Formula & Symmetry & Case & Theory & Remark & Result \\
\hline
Ca-Pt-Ga compound Ca₆PtGa₂ & P6̄2m & - & DFT (r2SCAN) & - & volumetric mass density 3.72 g/cm3; energy above the lowest-energy combination of other phases 53 meV atom⁻¹; cohesive energy per atom 3.15 eV atom⁻¹; DOS at the Fermi level 0.81 per eV per atom \\
Y₅SbP₄ & R3̄m & - & DFT (r2SCAN) & - & maximum phonon energy 39 meV \\
Tl₃Mg₂MnCl₉ (thallium magnesium manganese chloride) & P3̄m1 & - & hybrid DFT (HSE06) & - & calculated direct gap Eg^dir 4.99 eV; calculated energy gap including spin-orbit interaction 4.61 eV \\
Ba5Si2N6 & P212121 & C on N's site, site 4a at 0.06 0.82 0.39, in equilibrium with the phases into which the crystal would decompose & r2SCAN with HSE06 band edges & - & formation energy (charge +3, Fermi level at VBM) 2.65 eV; formation energy (charge +2, Fermi level at VBM) 3.00 eV; formation energy (charge 0, Fermi level at VBM) 4.62 eV; formation energy (charge -1, Fermi level at VBM) 6.16 eV \\
Y₂SeF₄ & R3̄m & - & r2SCAN+SOC & - & valence-band spin splitting Δv 0.00 meV; valence-band spin-splitting constant 0.00 eV Å; spin-splitting energy ΔE (CB) 0.00 meV; SOC-induced spin-splitting parameter α (conduction band) 0.00 eV Å \\
Hf-Nb-Ir compound Hf₂NbIr & P4/mmm & - & DFT (r2SCAN) & - & reflectance (λ = 450 nm) 46 %; reflectance (λ = 550 nm) 54 %; reflectance (λ = 633 nm) 62 %; reflectance (λ = 650 nm) 63 % \\
SrPTe₃ & P2₁/c & - & r2SCAN+rVV10 & - & electric field gradient Vzz at Sr 1.62 ×10²¹ V/m²; asymmetry parameter of the electric field gradient at Sr 0.89; abs(CQ) for Sr 12.0 MHz; highest NQR transition frequency for Sr 1.86 MHz; electric field gradient Vzz at P 1.54 ×10²¹ V/m²; asymmetry parameter of the electric field gradient at P 0.06 \\
Ag₂MnPbS₄ (silver manganese lead sulfide) & I4̄2m & - & PET-OMat-S (machine-learned potential) & - & C11 62.78 GPa; C12 55.18 GPa; C13 45.21 GPa; C33 41.88 GPa; C44 8.29 GPa \\
Hf₂ZrPt₄Sb₄ (hafnium zirconium platinum antimonide) & I4̄2m & V_Sb defect, on the 4e position, fractional coordinates 0, 0, 0.27 & hybrid DFT (HSE06) & - & (+/0) thermodynamic transition level above the valence band edge 0.43 eV; (+/0) thermodynamic transition level below the conduction band edge 1.04 eV; (0/-) thermodynamic transition level above the valence band edge 0.64 eV; (0/-) thermodynamic transition level below the conduction band edge 0.83 eV; (-/2-) thermodynamic transition level above the valence band edge 1.25 eV; (-/2-) thermodynamic transition level below the conduction band edge 0.22 eV \\
Cs₄AsBr & C2/c & - & r2SCAN+rVV10 & - & mean net atomic charge of Cs from Bader analysis 0.67 e; mean net atomic charge of As from Bader analysis -1.85 e; mean net atomic charge of Br from Bader analysis -0.84 e \\
Bi3InTe6 & R3m & - & r2SCAN+rVV10 & - & volume 34.0 Å3/atom \\
Sr₂BiScO₆ (strontium bismuth scandium oxide) & P2₁/c & V_Bi defect & r2SCAN with HSE06 band edges & - & ZPL of the conduction-band-to-defect transition (initial charge state 0) 1.96 eV; relaxation energy E_rel (electron capture, initial charge 0) 0.75 eV; average phonon energy for electron capture in charge state 0 69 meV; Huang–Rhys factor S (lower bound, electron capture, q = 0) 10.8; classical electron capture barrier for charge state 0 0.49 eV; luminescence peak if a centre of charge 0 captures an electron radiatively 1.21 eV \\
Sr₂ZnO₂IBr & I4mm & - & r2SCAN+rVV10 shifted to the HSE06 gap & - & direct absorption onset at α = 1 μm⁻¹ 4.46 eV; calculated onset energy in excess of the band gap Eg 1.30 eV; direct absorption onset at α = 10 μm⁻¹ 5.10 eV; direct absorption coefficient at 589 nm 0.00 per μm; ideal solar cell efficiency for a 0.5 μm thick absorber with direct absorption only 0.0 % \\
CsHI₂ & C2/c & - & DFT-LDA & - & E_form -1.07 eV atom⁻¹ \\
Cs4CrSe3S & Cm & - & PET-OMat-S (machine-learned potential) & - & volume 41.3 Å3/atom \\
beryllium telluride (001)–trimolybdenum silicide interface & - & - & r2SCAN with HSE06 band edges & this method failed a lab check: a barrier's change between two contacts on one III–V crystal; this method failed a lab check: a barrier's change between two nitrides or other such compounds on Si or Ge & ΦBn 1.94 eV; ΦBp 0.467 eV \\
CuAu5 & P4/mmm & - & DFT (r2SCAN) & - & Im ε_inter at ħω = 0.5 eV 13; Im ε_inter at ħω = 0.75 eV 4.6; Im ε_inter at ħω = 1 eV 2.2; Im ε_inter at ħω = 1.25 eV 1.2; Im ε_inter at ħω = 1.5 eV 0.81; Im ε_inter at ħω = 2 eV 3.9 \\
Cu2CdSiS4 & Pmn21 & Cd on Cu's site, in the growth that favours it most & r2SCAN with HSE06 band edges & further charges may be stable & formation energy (charge +1, Fermi level at VBM) -0.42 eV; formation energy (charge 0, Fermi level at VBM) 1.88 eV; formation energy (charge -1, Fermi level at VBM) 4.34 eV \\
Sc6InAs2Te3 & C2/m & - & DFT (r2SCAN) & - & electric field gradient Vzz at In 8.96 ×10²¹ V/m²; asymmetry parameter of the electric field gradient at In 0.46; abs(CQ) for In 167 MHz; highest NQR transition frequency for In 27.4 MHz; electric field gradient Vzz at As 0.69 ×10²¹ V/m²; asymmetry parameter of the electric field gradient at As 0.97 \\
UO₂(IO₃)₂ & P2₁/c & - & DFT (r2SCAN) & - & high-frequency dielectric constant 4.20; ε_ionic 9.25; refractive index (RI) 2.05; birefringence Δn 0.291; sub-gap reflectivity R 0.119; high-frequency polarizability α∞ 22.1 Å³ per formula unit \\
C₂₄H₂₂O₄ & P1̄ & - & r2SCAN+rVV10 & - & volume 8.7 Å3/atom \\
Hf3TiN4 & Pm-3m & - & DFT (r2SCAN) & - & visible light transmittance of a 10 nm film 63 %; ⟨ε2^inter⟩ (800–2500 nm) 12 \\
NaHgCdGaPo₄ & I4̄ & element: Ga & DFT (r2SCAN) & - & electric field gradient Vzz at the Ga site 0.91 10²¹ V/m²; ηQ(Ga) 0.00; CQ(⁶⁹Ga) 3.77 MHz; zero-field NQR transition frequency of Ga-69 1.89 MHz \\
non-crystalline In₂O₃-SnO₂-Ga₂O₃ (molar ratio 28.3:55.1:16.7) & - & - & r2SCAN+rVV10 & a learned potential made the glass; this method failed its lab check; its conductivities tend to be low & thermal conductivity (Allen-Feldman, 300 K) 0.806 W/(m K); thermal diffusivity a (T = 300 K) 0.322 mm²/s \\